tetragonal Sc$_{4}$In$_{2}$O (space group I4/mmm, #139); r2SCAN; Sc 3d electron count per atom (filled states): 1.7; band center ε_3d − E$_{F}$ of occupied Sc states: -2.01 eV; In 5s electron count per atom (filled states): 1.3; band center ε_5s − E$_{F}$ of occupied In states: -5.92 eV; In 5p electron count per atom (filled states): 2.8; band center ε_5p − E$_{F}$ of occupied In states: -1.76 eV
trigonal Li$_{2}$HfN$_{2}$ (space group P$\bar{3}$m1, #164); r2SCAN; Hf 5d electron count per atom (filled states): 2.1; occupied Hf 5d band center relative to the valence band maximum: -3.09 eV; N 2p electron count per atom (filled states): 4.5; occupied N 2p band center relative to the valence band maximum: -2.37 eV
monoclinic NaSr$_{2}$PuO$_{6}$ (space group P2$_{1}$/c, #14); r2SCAN+U; Pu 6d electron count per atom (filled states): 1.7; occupied Pu 6d band center relative to the valence band maximum: -3.04 eV; Pu 5f electron count per atom (filled states): 4.7; occupied Pu 5f band center relative to the valence band maximum: -1.72 eV; O 2p electron count per atom (filled states): 4.8; occupied O 2p band center relative to the valence band maximum: -1.75 eV
orthorhombic CsSnPS$_{4}$ (space group Pnma, #62); r2SCAN+rVV10; Cs 5p electron count per atom (filled states): 6.0; occupied Cs 5p band center relative to the valence band maximum: -7.99 eV; Sn 5s electron count per atom (filled states): 1.9; occupied Sn 5s band center relative to the valence band maximum: -5.03 eV; Sn 5p electron count per atom (filled states): 1.6; P 3p electron count per atom (filled states): 2.8
monoclinic PdAg$_{2}$Au$_{3}$ (space group P2$_{1}$/m, #11); r2SCAN; Pd 4d electron count per atom (filled states): 9.5; band center ε_4d − E$_{F}$ of occupied Pd states: -2.16 eV; Ag 4d electron count per atom (filled states): 9.9; band center ε_4d − E$_{F}$ of occupied Ag states: -4.52 eV; Au 5d electron count per atom (filled states): 9.8; band center ε_5d − E$_{F}$ of occupied Au states: -4.24 eV
BaMgAs2 (space group Fmm2); r2SCAN+rVV10; Ba 5p electron count per atom (filled states): 6.0; band center ε_5p − E$_{F}$ of occupied Ba states: -13.47 eV; As 4s electron count per atom (filled states): 1.8; band center ε_4s − E$_{F}$ of occupied As states: -10.34 eV; As 4p electron count per atom (filled states): 4.4; band center ε_4p − E$_{F}$ of occupied As states: -2.35 eV
cubic ordered Cd$_{0.75}$Zn$_{0.25}$Te (space group P$\bar{4}$3m, #215); r2SCAN+rVV10; Cd 4d electron count per atom (filled states): 10; occupied Cd 4d band center relative to the valence band maximum: -8.33 eV; Zn 3d electron count per atom (filled states): 10; occupied Zn 3d band center relative to the valence band maximum: -6.76 eV; Te 5s electron count per atom (filled states): 1.9; occupied Te 5s band center relative to the valence band maximum: -10.87 eV
tetragonal CeMnSi (space group P4/nmm, #129); r2SCAN; Si 3p electron count per atom (filled states): 3.2; band center ε_3p − E$_{F}$ of occupied Si states: -2.60 eV
Na3YBi2S6 (space group C2/m); r2SCAN; Y 4d electron count per atom (filled states): 1.7; Bi 6s electron count per atom (filled states): 2.0; occupied Bi 6s band center relative to the valence band maximum: -9.62 eV; Bi 6p electron count per atom (filled states): 2.1; S 3p electron count per atom (filled states): 4.9; occupied S 3p band center relative to the valence band maximum: -1.92 eV
K2Na4Ge2O7 (space group P21); r2SCAN; O 2p electron count per atom (filled states): 5.2; occupied O 2p band center relative to the valence band maximum: -1.28 eV
Zn3In2Se6 (space group P3m1); r2SCAN+rVV10; Zn 3d electron count per atom (filled states): 10; occupied Zn 3d band center relative to the valence band maximum: -7.07 eV; In 5s electron count per atom (filled states): 1.0; occupied In 5s band center relative to the valence band maximum: -7.22 eV; In 5p electron count per atom (filled states): 1.6; Se 4p electron count per atom (filled states): 4.8
ScPd9Sb2 (space group P4/mmm); r2SCAN; Sb 5p electron count per atom (filled states): 3.1; band center ε_5p − E$_{F}$ of occupied Sb states: -5.05 eV
orthorhombic CoRhSi (space group Cmcm, #63); r2SCAN; Co 3d electron count per atom (filled states): 7.8; band center ε_3d − E$_{F}$ of occupied Co states: -2.58 eV; Rh 4d electron count per atom (filled states): 8.4; band center ε_4d − E$_{F}$ of occupied Rh states: -3.35 eV; Si 3p electron count per atom (filled states): 2.9; band center ε_3p − E$_{F}$ of occupied Si states: -4.99 eV
Fe2HfSb (space group Fm-3m); r2SCAN; Sb 5p electron count per atom (filled states): 3.5; band center ε_5p − E$_{F}$ of occupied Sb states: -5.07 eV
triclinic C$_{13}$H$_{15}$ClINO$_{2}$ (space group P$\bar{1}$, #2); r2SCAN+rVV10; N 2p electron count per atom (filled states): 3.1; occupied N 2p band center relative to the valence band maximum: -6.77 eV; I 5p electron count per atom (filled states): 4.9; occupied I 5p band center relative to the valence band maximum: -1.81 eV; Cl 3p electron count per atom (filled states): 5.7; occupied Cl 3p band center relative to the valence band maximum: -1.39 eV
monoclinic Sc$_{5}$In (space group Cm, #8); r2SCAN; Sc 3d electron count per atom (filled states): 1.8; band center ε_3d − E$_{F}$ of occupied Sc states: -0.87 eV; In 5s electron count per atom (filled states): 1.3; band center ε_5s − E$_{F}$ of occupied In states: -5.65 eV; In 5p electron count per atom (filled states): 2.7; band center ε_5p − E$_{F}$ of occupied In states: -2.06 eV
triclinic LaAu$_{5}$S$_{4}$ (space group P$\bar{1}$, #2); r2SCAN; La 5d electron count per atom (filled states): 1.6; La 4f electron count per atom (filled states): 0.2; occupied La 4f band center relative to the valence band maximum: -1.91 eV; Au 5d electron count per atom (filled states): 9.6; occupied Au 5d band center relative to the valence band maximum: -3.62 eV; S 3p electron count per atom (filled states): 4.7
TiInBi (space group Fddd); r2SCAN; Bi 6s electron count per atom (filled states): 1.7; band center ε_6s − E$_{F}$ of occupied Bi states: -11.17 eV; Bi 6p electron count per atom (filled states): 3.3; band center ε_6p − E$_{F}$ of occupied Bi states: -3.02 eV
tetragonal sodium tantalum oxide (space group P4/mbm, #127); r2SCAN; Ta 5d electron count per atom (filled states): 2.3; occupied Ta 5d band center relative to the valence band maximum: -3.85 eV; O 2p electron count per atom (filled states): 5.0; occupied O 2p band center relative to the valence band maximum: -2.38 eV
monoclinic La$_{3}$Pd$_{4}$Al$_{2}$ (space group C2/m, #12); r2SCAN; La 5d electron count per atom (filled states): 2.0; band center ε_5d − E$_{F}$ of occupied La states: -2.19 eV; La 4f electron count per atom (filled states): 0.2; band center ε_4f − E$_{F}$ of occupied La states: -2.07 eV; Pd 4d electron count per atom (filled states): 9.2; band center ε_4d − E$_{F}$ of occupied Pd states: -3.49 eV
monoclinic Sc$_{5}$CS$_{5}$ (space group C2/m, #12); r2SCAN; Sc 3d electron count per atom (filled states): 1.7; C 2p electron count per atom (filled states): 3.5; band center ε_2p − E$_{F}$ of occupied C states: -2.39 eV; S 3p electron count per atom (filled states): 4.8; band center ε_3p − E$_{F}$ of occupied S states: -4.32 eV
C16H13BrO2 (space group P21); r2SCAN+rVV10; C 2p electron count per atom (filled states): 2.8; occupied C 2p band center relative to the valence band maximum: -4.88 eV; H 1s electron count per atom (filled states): 0.7; occupied H 1s band center relative to the valence band maximum: -5.83 eV; O 2p electron count per atom (filled states): 4.5; occupied O 2p band center relative to the valence band maximum: -4.65 eV
orthorhombic Na$_{3}$SbO(PO$_{4}$)$_{2}$ (space group P2$_{1}$2$_{1}$2$_{1}$, #19); r2SCAN; Sb 5s electron count per atom (filled states): 0.7; occupied Sb 5s band center relative to the valence band maximum: -9.36 eV; Sb 5p electron count per atom (filled states): 1.1; occupied Sb 5p band center relative to the valence band maximum: -6.07 eV; P 3p electron count per atom (filled states): 1.1; occupied P 3p band center relative to the valence band maximum: -4.65 eV
tetragonal MgMn$_{2}$AlGe$_{2}$ (space group P4mm, #99); r2SCAN; Ge 4p electron count per atom (filled states): 3.5; band center ε_4p − E$_{F}$ of occupied Ge states: -3.42 eV
monoclinic Cu$_{3}$Zn$_{2}$ (space group C2/m, #12); r2SCAN; Cu 3d electron count per atom (filled states): 9.8; band center ε_3d − E$_{F}$ of occupied Cu states: -3.28 eV; Zn 3d electron count per atom (filled states): 10; band center ε_3d − E$_{F}$ of occupied Zn states: -7.77 eV
CaZn2Sn2 (space group C2/m); r2SCAN; Zn 3d electron count per atom (filled states): 10; band center ε_3d − E$_{F}$ of occupied Zn states: -8.01 eV; Sn 5s electron count per atom (filled states): 1.7; band center ε_5s − E$_{F}$ of occupied Sn states: -7.89 eV; Sn 5p electron count per atom (filled states): 3.7; band center ε_5p − E$_{F}$ of occupied Sn states: -3.04 eV
tetragonal Ba$_{2}$Sr$_{2}$Bi$_{2}$S (space group I4/mmm, #139); r2SCAN+rVV10; S 3p electron count per atom (filled states): 5.4; occupied S 3p band center relative to the valence band maximum: -3.51 eV
trigonal Ba$_{3}$Ga$_{2}$ZrO$_{8}$ (space group P$\bar{3}$m1, #164); r2SCAN; Zr 4d electron count per atom (filled states): 1.9; occupied Zr 4d band center relative to the valence band maximum: -3.29 eV; O 2p electron count per atom (filled states): 5.1; occupied O 2p band center relative to the valence band maximum: -1.89 eV
trigonal CsSrHoCl$_{6}$ (space group P312, #149); r2SCAN+rVV10; Cs 5p electron count per atom (filled states): 6.0; occupied Cs 5p band center relative to the valence band maximum: -5.38 eV; Ho 5d electron count per atom (filled states): 1.7; Cl 3p electron count per atom (filled states): 5.6; occupied Cl 3p band center relative to the valence band maximum: -0.79 eV
trigonal TlScCr$_{2}$O$_{8}$ (space group P$\bar{3}$m1, #164); r2SCAN; Tl 6s electron count per atom (filled states): 1.9; occupied Tl 6s band center relative to the valence band maximum: -1.71 eV; Tl 6p electron count per atom (filled states): 0.4; occupied Tl 6p band center relative to the valence band maximum: -2.76 eV; Sc 3d electron count per atom (filled states): 1.1; occupied Sc 3d band center relative to the valence band maximum: -2.96 eV
rhombohedral CsTl$_{2}$AcI$_{6}$ (space group R3, #146); r2SCAN+rVV10; Cs 5p electron count per atom (filled states): 6.0; occupied Cs 5p band center relative to the valence band maximum: -7.74 eV; Tl 6s electron count per atom (filled states): 2.0; occupied Tl 6s band center relative to the valence band maximum: -3.90 eV; Tl 6p electron count per atom (filled states): 0.9; Ac 6d electron count per atom (filled states): 1.7
NbVCu (space group P21/m); r2SCAN; Nb 4d electron count per atom (filled states): 4.5; band center ε_4d − E$_{F}$ of occupied Nb states: -2.23 eV; V 3d electron count per atom (filled states): 3.9; band center ε_3d − E$_{F}$ of occupied V states: -1.45 eV; Cu 3d electron count per atom (filled states): 9.6; band center ε_3d − E$_{F}$ of occupied Cu states: -3.52 eV